First-principles data

r2SCAN meta-GGA gives Cr1 In2 Rh4 Sc1 [P4/mmm] a plasma frequency of 1.40 eV, a rms Fermi velocity of 1.60 ×10⁵ m/s, a resistivity times mean free path of 47.8 ×10⁻¹⁶ Ω m², a lowest plasma frequency of 1.35 eV, a highest plasma frequency of 1.43 eV and a resistivity times mean free path along best axis of 44.0 ×10⁻¹⁶ Ω m².
r2SCAN meta-GGA gives Co1 Ir2 Rh1 [Cm] a plasma frequency of 4.93 eV, a rms Fermi velocity of 3.75 ×10⁵ m/s, a resistivity times mean free path of 8.45 ×10⁻¹⁶ Ω m², a lowest plasma frequency of 3.25 eV, a highest plasma frequency of 6.63 eV and a resistivity times mean free path along best axis of 4.93 ×10⁻¹⁶ Ω m².
r2SCAN meta-GGA gives MnGa2Al6 [P-62m] a plasma frequency of 6.24 eV, a rms Fermi velocity of 8.80 ×10⁵ m/s, a resistivity times mean free path of 12.0 ×10⁻¹⁶ Ω m², a lowest plasma frequency of 5.60 eV, a highest plasma frequency of 7.35 eV and a resistivity times mean free path along best axis of 8.50 ×10⁻¹⁶ Ω m².
r2SCAN+rVV10 gives Pt3GeBi5 [P31m] a plasma frequency of 4.50 eV, a rms Fermi velocity of 7.01 ×10⁵ m/s, a resistivity times mean free path of 18.2 ×10⁻¹⁶ Ω m², a lowest plasma frequency of 4.36 eV, a highest plasma frequency of 4.76 eV and a resistivity times mean free path along best axis of 18.1 ×10⁻¹⁶ Ω m².